- C13H8N4O (space group #2): r2SCAN + spin-orbit coupling VB spin splitting 0.00 meV, valence-band linear Rashba/Dresselhaus spin-splitting coefficient 0.00 eV Å, conduction-electron spin splitting 0.00 meV, conduction-band spin-splitting coefficient α 0.00 eV Å